- Mn₄TiO₆ (I4̄): r²SCAN+U cell volume (Z = 2) 297.0 Å³
- TmPdGa₂ (Cmcm): r2SCAN cell volume (16 atoms) 284.3 Å³
- NbIr₃ (Pm3̄m): r²SCAN+rVV10 cell volume (Z = 1) 59.60 Å³, volume per atom 14.90 Å³
- Pb2NbTiO6 (Pmm2): PBE cell volume 131.0 Å³, number of formula units Z 1, volume per atom 13.10 Å³
- AuNiSb (F4̄3m): MACE-MPA-0 (machine-learned potential) cell volume (Z = 4) 226.7 Å³
- CaY₆Ag (P6̄m2): r2SCAN cell volume (Z = 1) 249.9 Å³
- Hf₅Zr₂N₇ (C2/m): PET-OMAD-S (machine-learned potential) cell volume 321.6 Å³, number of atoms in the cell 28
- Ta₂Ru (Fmmm): optB86b-vdW cell volume (12 atoms) 197.5 Å³
- Ba₄AlIn₃Sn₄H₄ (P3m1): PBEsol cell volume 398.5 Å³, number of formula units Z 1, volume per atom 24.91 Å³
- alpha-cristobalite silica (P4₁2₁2): BKS (force field) cell volume 158.3 Å³, number of atoms in the cell 12, volume per atom 13.19 Å³
- MnNi₂ZnN (P4/mmm): r2SCAN cell volume 54.80 Å³, number of formula units Z 1
- Hf₂SiPTe₂ (P4̄m2): rVV10 cell volume 138.2 Å³, number of atoms in the cell 6, volume per atom 23.04 Å³